First-principles data

Q: What does r²SCAN give for rhombohedral Ta3Nb3Sn2 in R32?
A: The distance to the convex hull is 7 meV per atom, the cohesive energy per atom is 6.36 eV atom⁻¹, the DOS at the Fermi level is 1.44 per eV per atom, the Sommerfeld constant without mass enhancement is 27.20 mJ/(mol K²), the ρ_calc is 11.82 g/cm³ and the formation energy per atom including spin-orbit coupling is -0.157 eV atom⁻¹.

Task: estimate the r2SCAN+rVV10 result for BrCl3F4 in P-1.
Answer: distance to the convex hull 140 meV per atom, cohesive energy per atom 1.69 eV atom⁻¹, DOS at the Fermi level 0.07 per eV per atom, Sommerfeld constant without mass enhancement 1.28 mJ/(mol K²) and ρ_calc 2.66 g/cm³

Task: estimate the r²SCAN result for orthorhombic MoMnCo in Imma.
Answer: distance to the convex hull 199 meV per atom, cohesive energy per atom 4.46 eV atom⁻¹, DOS at the Fermi level 0.58 per eV per atom, Sommerfeld constant without mass enhancement 4.14 mJ/(mol K²) and ρ_calc 9.26 g/cm³

Q: What does r²SCAN give for monoclinic Sc2W3Si4 in P21/c?
A: The distance to the convex hull is 12 meV per atom, the cohesive energy per atom is 6.21 eV atom⁻¹, the DOS at the Fermi level is 0.29 per eV per atom, the Sommerfeld constant without mass enhancement is 6.12 mJ/(mol K²), the ρ_calc is 8.96 g/cm³ and the formation energy per atom including spin-orbit coupling is -0.572 eV atom⁻¹.

Task: estimate the r²SCAN result for rhombohedral SrPt2Al in R-3m.
Answer: distance to the convex hull 6 meV per atom, cohesive energy per atom 5.24 eV atom⁻¹, DOS at the Fermi level 0.39 per eV per atom, Sommerfeld constant without mass enhancement 3.72 mJ/(mol K²), ρ_calc 10.96 g/cm³ and formation energy per atom including spin-orbit coupling -1.021 eV atom⁻¹

Task: estimate the r2SCAN+rVV10 result for tetragonal Rb2KCu2Cl7 in I4/mmm.
Answer: distance to the convex hull 22 meV per atom, cohesive energy per atom 3.24 eV atom⁻¹, DOS at the Fermi level 0.21 per eV per atom, Sommerfeld constant without mass enhancement 5.9 mJ/(mol K²) and ρ_calc 3.33 g/cm³

Task: estimate the r²SCAN result for cubic NbMnFe4 in F-43m.
Answer: distance to the convex hull 0.0 meV per atom, cohesive energy per atom 4.81 eV atom⁻¹, DOS at the Fermi level 0.43 per eV per atom, Sommerfeld constant without mass enhancement 6.00 mJ/(mol K²) and ρ_calc 7.81 g/cm³

Task: estimate the r²SCAN result for Ti4Ni3 in R-3.
Answer: distance to the convex hull 82 meV per atom, cohesive energy per atom 4.94 eV atom⁻¹, DOS at the Fermi level 0.79 per eV per atom, Sommerfeld constant without mass enhancement 13.09 mJ/(mol K²) and ρ_calc 6.31 g/cm³

Task: estimate the r2SCAN+rVV10 result for rhombohedral CrZr3Te8 in R-3m.
Answer: distance to the convex hull 43 meV per atom, cohesive energy per atom 4.33 eV atom⁻¹, DOS at the Fermi level 0.26 per eV per atom, Sommerfeld constant without mass enhancement 7.2 mJ/(mol K²), ρ_calc 6.06 g/cm³ and formation energy per atom including spin-orbit coupling -0.852 eV atom⁻¹

Q: What does r²SCAN give for monoclinic Zr8Fe2Zn in C2/m?
A: The distance to the convex hull is 122 meV per atom, the cohesive energy per atom is 5.11 eV atom⁻¹, the DOS at the Fermi level is 0.80 per eV per atom, the Sommerfeld constant without mass enhancement is 20.9 mJ/(mol K²) and the ρ_calc is 6.83 g/cm³.

Task: estimate the r²SCAN result for cubic ScIrPdGa in F-43m.
Answer: distance to the convex hull 40 meV per atom, cohesive energy per atom 5.37 eV atom⁻¹, DOS at the Fermi level 0.51 per eV per atom, Sommerfeld constant without mass enhancement 4.84 mJ/(mol K²), ρ_calc 11.08 g/cm³ and formation energy per atom including spin-orbit coupling -0.834 eV atom⁻¹

Q: What does r2SCAN+rVV10 give for SrRhBi in P21/m?
A: The distance to the convex hull is 108 meV per atom, the cohesive energy per atom is 4.02 eV atom⁻¹, the DOS at the Fermi level is 0.43 per eV per atom, the Sommerfeld constant without mass enhancement is 3.00 mJ/(mol K²), the ρ_calc is 7.51 g/cm³ and the formation energy per atom including spin-orbit coupling is -0.557 eV atom⁻¹.

Q: What does r²SCAN give for ScMgNiPt in F-43m?
A: The distance to the convex hull is 47 meV per atom, the cohesive energy per atom is 4.76 eV atom⁻¹, the DOS at the Fermi level is 0.61 per eV per atom, the Sommerfeld constant without mass enhancement is 5.72 mJ/(mol K²), the ρ_calc is 8.54 g/cm³ and the formation energy per atom including spin-orbit coupling is -0.734 eV atom⁻¹.

Task: estimate the r2SCAN+rVV10 result for CaLa4Te5 in I4/m.
Answer: distance to the convex hull 20 meV per atom, cohesive energy per atom 5.00 eV atom⁻¹, DOS at the Fermi level 0.55 per eV per atom, Sommerfeld constant without mass enhancement 13.0 mJ/(mol K²), ρ_calc 6.14 g/cm³ and formation energy per atom including spin-orbit coupling -1.832 eV atom⁻¹

Q: What does r²SCAN give for Zr4Ru5Sn in P4/mmm?
A: The distance to the convex hull is 71 meV per atom, the cohesive energy per atom is 6.37 eV atom⁻¹, the DOS at the Fermi level is 0.19 per eV per atom, the Sommerfeld constant without mass enhancement is 4.4 mJ/(mol K²), the ρ_calc is 9.58 g/cm³ and the formation energy per atom including spin-orbit coupling is -0.622 eV atom⁻¹.

Task: estimate the r²SCAN result for hexagonal CaAuAs in P63/mmc.
Answer: distance to the convex hull 0.0 meV per atom, cohesive energy per atom 3.78 eV atom⁻¹, DOS at the Fermi level 0.03 per eV per atom, Sommerfeld constant without mass enhancement 0.21 mJ/(mol K²), ρ_calc 7.72 g/cm³ and formation energy per atom including spin-orbit coupling -1.001 eV atom⁻¹